Compound, Symmetry, Case, Functional, Average hole effective mass (HSE06) [mₑ]
Tl₂BeIn₄F₈, P-4n2, carriers: holes, "HSE06 with spin-orbit coupling where it matters, averaged at 300 K", 1.79
SnGe2I6, R-3, carriers: holes, "HSE06 with spin-orbit coupling where it matters, averaged at 300 K", 1.20
ordered GaTe₀.₂₅Se₀.₇₅, P6₃mc, -, "HSE06 with spin-orbit coupling where it matters, averaged at 300 K, over all directions", 0.29